{"compound": "BaPb3", "space_group": "No. 166", "method": "DFT (r2SCAN)", "conventional cell volume (hexagonal axes) [Å³]": 1235, "number of atoms in the cell": 36}
{"compound": "TiTaCr", "space_group": "No. 74", "method": "DFT (r2SCAN)", "unit-cell volume (12 atoms) [Å³]": 195.7}
{"compound": "MgZr3N", "space_group": "No. 47", "method": "PET-OMAD-S (machine-learned potential)", "volume of the unit cell (5 atoms) [Å³]": 92.32, "volume per atom [Å³]": 18.46}
{"compound": "ScGa3Al2As6", "space_group": "P3m1", "method": "PET-MAD-S 1.6+D3(BJ) (machine-learned potential)", "conventional cell volume [Å³]": 280.9, "number of formula units Z": 1, "volume per atom [Å³]": 23.41}
{"compound": "AgAuSn", "space_group": "No. 139", "method": "MACE-MPA-0 (machine-learned potential)", "volume of the conventional unit cell (12 atoms) [Å³]": 254.4}
{"compound": "Ba4Pd4Li3AgZn4", "space_group": "No. 160", "method": "DFT (r2SCAN)", "volume of the conventional unit cell (hexagonal axes) [Å³]": 1180, "number of formula units Z": 3}
{"compound": "GeSb2Se4", "space_group": "No. 160", "method": "r2SCAN+rVV10", "volume of the conventional unit cell (hexagonal axes) [Å³]": 545.2, "number of atoms in the cell": 21}
{"compound": "YCoGe", "space_group": "P4/nmm", "method": "r2SCAN+rVV10", "unit-cell volume [Å³]": 106.7, "number of atoms in the cell": 6}
{"compound": "La2TiN2S2", "space_group": "No. 42", "method": "r2SCAN+rVV10", "unit cell volume [Å³]": 490.6, "number of formula units Z": 4}
{"compound": "PdPt3Al8", "space_group": "Pm-3m", "method": "SevenNet-l3i5 (machine-learned potential)", "unit cell volume (12 atoms) [Å³]": 210.1, "volume per atom [Å³]": 17.51}
{"compound": "YIrZn", "space_group": "No. 63", "method": "DFT (r2SCAN)", "cell volume V [Å³]": 226.2, "number of atoms in the cell": 12}
{"compound": "K2CaGe2S4", "space_group": "No. 12", "method": "DFT (r2SCAN)", "cell volume [Å³]": 447.4, "number of atoms in the cell": 18, "volume per atom [Å³]": 24.86}
{"compound": "MgO2", "space_group": "No. 63", "method": "TM", "conventional cell volume [Å³]": 120.9, "number of atoms in the cell": 12}
{"compound": "RbPbSbBr5Cl", "space_group": "No. 1", "method": "DFT (PBEsol)", "volume of the conventional unit cell (9 atoms) [Å³]": 350.8}
{"compound": "ordered W0.5Mo0.5Co3", "space_group": "No. 187", "method": "PET-OMat-S (machine-learned potential)", "volume of the unit cell (8 atoms) [Å³]": 91.82}
{"compound": "Hf3TiO8", "space_group": "No. 65", "method": "DFT-LDA", "conventional cell volume [Å³]": 240.2, "number of formula units Z": 2, "volume per atom [Å³]": 10.01}